Computed values

[r²SCAN+SOC] CaVMnP2 (I-4m2): anisotropy constant K = 0.44 MJ/m³, magnetic anisotropy energy (MAE) = 0.12 meV per magnetic atom, anisotropy field Ba = 4.3 T, κ (magnetic hardness) = 2.90, theoretical maximum energy product = 13 kJ/m³, spin magnetization = 0.26 T
[r²SCAN+SOC] Ti₂FeRh₂CuAl₂ (P4̄m2): anisotropy constant K = 0.13 MJ/m³, magnetic anisotropy energy (MAE) = 0.090 meV per magnetic atom
[r²SCAN+SOC] Cs₂RuBr₅Cl (I4mm): anisotropy constant K = -4.02 MJ/m³, magnetic anisotropy energy (MAE) = -7.3 meV per magnetic atom
[r²SCAN+SOC] Cs₂(AsF₆)F₂ (C2/m): anisotropy constant K = 0.0037 MJ/m³, magnetic anisotropy energy (MAE) = 0.0028 meV per magnetic atom
[r²SCAN+SOC] TaV₃Te₈ (P6̄m2): anisotropy constant K = -5.50 MJ/m³, magnetic anisotropy energy (MAE) = -2.7 meV per magnetic atom, spin magnetization = 0.06 T
[r²SCAN+SOC] Ti3FeRu4 (P4/mmm): anisotropy constant K = -0.84 MJ/m³, magnetic anisotropy energy (MAE) = -0.59 meV per magnetic atom, spin magnetization = 0.45 T
[r²SCAN+SOC] Ti₄CrPd₃ (P4/mmm): anisotropy constant K = -0.14 MJ/m³, magnetic anisotropy energy (MAE) = -0.11 meV per magnetic atom, spin magnetization = 0.29 T
[r²SCAN+SOC] WCrRhIr (Pmmm): anisotropy constant K = 1.02 MJ/m³, magnetic anisotropy energy (MAE) = 0.36 meV per magnetic atom
[r²SCAN+SOC] RhPd₆Ag (P4/mmm): anisotropy constant K = 0.96 MJ/m³, magnetic anisotropy energy (MAE) = 0.73 meV per magnetic atom, anisotropy field Ba = 6.9 T, κ (magnetic hardness) = 3.12, theoretical maximum energy product = 25 kJ/m³, spin magnetization = 0.35 T
[r²SCAN+SOC] MoCr₂Pt₈ (C2/m): anisotropy constant K = 5.54 MJ/m³, magnetic anisotropy energy (MAE) = 2.8 meV per magnetic atom
[r²SCAN+SOC] SrFeRuAs₂ (I4̄m2): anisotropy constant K = 0.36 MJ/m³, magnetic anisotropy energy (MAE) = 0.22 meV per magnetic atom
[r²SCAN+SOC] Fe₄NiPd₂Pt₂ (C2/m): anisotropy constant K = 0.70 MJ/m³, anisotropy field Ba = 1.2 T, κ (magnetic hardness) = 0.66, theoretical maximum energy product = 399 kJ/m³, spin magnetization = 1.42 T
[r²SCAN+SOC] YMnFeB2 (I-4m2): anisotropy constant K = 1.70 MJ/m³, magnetic anisotropy energy (MAE) = 0.33 meV per magnetic atom
[r²SCAN+SOC] MnTaO3F (P-1): anisotropy constant K = 0.25 MJ/m³, magnetic anisotropy energy (MAE) = 0.12 meV per magnetic atom
[r²SCAN+SOC] MnCu₄Al (Cmmm): anisotropy constant K = 0.073 MJ/m³, magnetic anisotropy energy (MAE) = 0.034 meV per magnetic atom, anisotropy field Ba = 0.31 T, κ (magnetic hardness) = 0.51, theoretical maximum energy product = 71 kJ/m³, spin magnetization = 0.60 T
[r²SCAN+SOC] MgNi₉In₂ (R3̄m): anisotropy constant K = -0.15 MJ/m³, magnetic anisotropy energy (MAE) = -0.018 meV per magnetic atom, spin magnetization = 0.28 T
[r²SCAN+SOC] FePt₂ (I4/mmm): anisotropy constant K = 2.72 MJ/m³, magnetic anisotropy energy (MAE) = 0.73 meV per magnetic atom, anisotropy field Ba = 6.4 T, κ (magnetic hardness) = 1.74, theoretical maximum energy product = 225 kJ/m³, spin magnetization = 1.06 T
[r²SCAN+SOC] La₂MgMnO₆ (R3̄): anisotropy constant K = 0.035 MJ/m³, magnetic anisotropy energy (MAE) = 0.025 meV per magnetic atom
[r²SCAN+SOC] Nb₅Cr₄Mn (P4/mmm): anisotropy constant K = 0.11 MJ/m³, magnetic anisotropy energy (MAE) = 0.026 meV per magnetic atom, anisotropy field Ba = 1.2 T, κ (magnetic hardness) = 1.63, theoretical maximum energy product = 11 kJ/m³, spin magnetization = 0.23 T
[r²SCAN+SOC] Zr₄TaFe₅ (P4/mmm): anisotropy constant K = 1.05 MJ/m³, magnetic anisotropy energy (MAE) = 0.21 meV per magnetic atom
[r²SCAN+SOC] Sr₂ZnRhO₆ (R3̄): anisotropy constant K = 0.38 MJ/m³, magnetic anisotropy energy (MAE) = 0.29 meV per magnetic atom
[r²SCAN+SOC] Mn₂AuGe₂ (Pmma): anisotropy constant K = 0.66 MJ/m³, magnetic anisotropy energy (MAE) = 0.17 meV per magnetic atom, anisotropy field Ba = 3.8 T, κ (magnetic hardness) = 2.05, theoretical maximum energy product = 39 kJ/m³, spin magnetization = 0.44 T
[r²SCAN+SOC] Li₈CoO₆ (P6₃cm): anisotropy constant K = 0.029 MJ/m³, magnetic anisotropy energy (MAE) = 0.025 meV per magnetic atom, spin magnetization = 0.42 T
[r²SCAN+SOC] LiTlMnI₄ (I4̄): anisotropy constant K = 0.47 MJ/m³, magnetic anisotropy energy (MAE) = 0.78 meV per magnetic atom
[r²SCAN+SOC] Bi6MnSe10 (R-3m): anisotropy constant K = -0.050 MJ/m³, magnetic anisotropy energy (MAE) = -0.15 meV per magnetic atom, spin magnetization = 0.12 T
[r²SCAN+SOC] Cr2AlB6 (P6/mmm): anisotropy constant K = -0.52 MJ/m³, magnetic anisotropy energy (MAE) = -0.12 meV per magnetic atom, spin magnetization = 0.57 T
[r²SCAN+SOC] Fe₃Rh₂ (R3̄m): anisotropy constant K = 0.51 MJ/m³, magnetic anisotropy energy (MAE) = 0.069 meV per magnetic atom, anisotropy field Ba = 0.63 T, κ (magnetic hardness) = 0.40, theoretical maximum energy product = 695 kJ/m³, spin magnetization = 2.01 T [experiment: Fe0.6Rh0.4 (alloy): saturation moment per atom 2.26 μB (0 K)]
[r²SCAN+SOC] FeNi (Cm): anisotropy constant K = 0.50 MJ/m³, magnetic anisotropy energy (MAE) = 0.035 meV per magnetic atom, anisotropy field Ba = 0.68 T, κ (magnetic hardness) = 0.43, theoretical maximum energy product = 636 kJ/m³, spin magnetization = 1.86 T [experiment: FeNi (L1_0, P4/mmm): magnetic anisotropy constant 1.3 MJ/m³ (uniaxial Ku, partially ordered, order parameter 0.4); FeNi (Fm-3m): saturation magnetisation 1.596 T (298 K)]
[r²SCAN+SOC] MoFeRh₆ (P4/mmm): anisotropy constant K = -0.75 MJ/m³, magnetic anisotropy energy (MAE) = -0.52 meV per magnetic atom
[r²SCAN+SOC] Sc₂CrZnC (P4/mmm): anisotropy constant K = -0.36 MJ/m³, magnetic anisotropy energy (MAE) = -0.18 meV per magnetic atom, spin magnetization = 0.33 T
[r²SCAN+SOC] Fe2RuPt8 (C2/m): anisotropy constant K = 0.54 MJ/m³, κ (magnetic hardness) = 1.00, theoretical maximum energy product = 135 kJ/m³, spin magnetization = 0.82 T
[r²SCAN+SOC] Li₅Rh₃O₈ (P1̄): anisotropy constant K = 4.31 MJ/m³, magnetic anisotropy energy (MAE) = 1.3 meV per magnetic atom, spin magnetization = 0.16 T